DFT results

Ge substituting for Sb in KMgSbCl6 [P312] (25% Ge) was studied in HLE16, where its net spin moment of the cell equals 1.008 μB and its largest spin moment on one atom equals 0.328 μB. Within r²SCAN, CuC4ONH7Cl [C2/m] is found to have a r2SCAN gap without the coupling of 2.94 eV. Hf4Zr6Rh9AuPb2Bi8 [P-4] was studied in HSE06, where its calculated band gap equals 1.17 eV. Within PET-OMat-S (machine-learned potential), Rh2Pt2Cu3 [C2/m] is found to have a shear modulus (Hill average) of 70.03 GPa, a Young's modulus (Hill average) of 187.1 GPa, a Poisson's ratio (Hill average) of 0.336, a longitudinal speed of sound in a polycrystal of 4.564 km/s, a transverse speed of sound in a polycrystal of 2.269 km/s and an elastic Debye temperature of 316.7 K.